We ran r²SCAN on orthorhombic HfCuKS₃ (space group Cmcm) and found that its one-dimensional r.m.s. amplitude of vibration of potassium atoms at 298 K is 0.143 Å, its one-dimensional r.m.s. amplitude of vibration of copper atoms at 298 K is 0.112 Å, its one-dimensional r.m.s. amplitude of vibration of hafnium atoms at 298 K is 0.088 Å and its one-dimensional r.m.s. amplitude of vibration of sulfur atoms at 298 K is 0.089 Å.
We ran PBEsol+DMFT on cubic AlFe₂Mn (space group F4̄3m) (remark: not the ground state) and found that its largest local d moment surviving at long times in the paramagnet is 2.300 μB and its highest instantaneous on-site magnetic moment of the d electrons is 2.883 μB.
When rock-salt neptunium monophosphide is calculated with r²SCAN, the crystallographic density D_x is 9.32 g/cc.
We ran r2SCAN+rVV10 on hexagonal ordered W₀.₇₅Mo₀.₂₅S₂ (space group P6̄m2) and found that its tungsten phonon band centre is 177 cm^-1, its molybdenum phonon band centre is 247 cm^-1 and its sulfur phonon band centre is 334 cm^-1.
We ran r2SCAN+rVV10 on rhombohedral AcBrClF (space group R3m) and found that its principal component of the electric field gradient at the chlorine site is -0.64 ×10²¹ V/m², its electric field gradient asymmetry η at the chlorine nucleus is 0.00, its magnitude of the Cl quadrupole coupling constant is 1.27 MHz, its position of the highest-frequency peak in the chlorine NQR spectrum is 0.635 MHz, its principal component of the electric field gradient at the fluorine site is -3.75 ×10²¹ V/m² and its electric field gradient asymmetry η at the fluorine nucleus is 0.00.
We ran r2SCAN+U+rVV10 on orthorhombic C₂H₆MnO₆S (space group Fddd) and found that its AFM–PM transition temperature T_N is 4.9 K, its T_MFA is 7.7 K, its Curie–Weiss temperature is -8.8 K, its bandwidth of the spin-wave dispersion is 0.82 meV, its maximum magnon velocity v_max is 0.59 km s⁻¹ and its minimum spin-wave velocity is 0.24 km s⁻¹.
When rhombohedral CdK₂Rb₂P₂ (space group R3̄m) is calculated with WC, the theoretical E_gap is 0.76 eV.
We ran r2SCAN+rVV10 on cubic V₄SbTe₈ (space group F4̄3m) and found that its electronic density of states at the Fermi level N(E_F) is 0.73 per eV per atom.
When monoclinic ordered CaSn₀.₅Ge₀.₅ (space group P2₁/m) is calculated with r²SCAN, the C46 is 4.4 GPa.
When a neutral Vac_Al center in monoclinic ordered Ga₀.₂₅Al₀.₇₅N (space group Cm) (lattice site 2a (0.75 0 0.08), μ_Al at the Al-rich limit) is calculated with r²SCAN, the ΔE_f without atomic relaxation is 10.23 eV and the change in total magnetic moment is 3 μB.
When monoclinic silver tellurate (space group C2/m) (at 600 kelvin) is calculated with r²SCAN, the phonon thermal conductivity along the a axis is 1.7 W/mK, the κ_L,b is 3.6 W/mK and the LTC along the c-axis is 1.2 W/mK.
We ran r2SCAN+rVV10 with HSE06 band edges on Os(0001) on Ca-terminated CaTiO₃(010) and found that its Schottky barrier Φ_n is 1.66 eV.
When the (101) facet of tetragonal W₂Ca₃N₆ (space group I4/mmm) (thickness t = 11.4 Å) is calculated with r²SCAN, the surface IP is 4.06 eV.
When the (11-20) surface of Zr2AlN (space group R-3m) (4.8 Å film) is calculated with optB88-vdW (remark: doubtful: it includes the strain energy of another functional's geometry), the E_surf is 2.01 J m-2.
When hexagonal Zn₂Ba₂Sb₂O (space group P6₃/mmc) is calculated with HSE, the theoretical direct gap E_g^dir is 1.38 eV, the bandgap calculated with spin–orbit coupling (SOC) is 0.83 eV and the theoretical E_g^dir (with SOC) is 1.16 eV.
We ran r2SCAN+D3(BJ) on C2Cl4N3As (space group Cmcm) and found that its theoretical E_gap is 3.30 eV.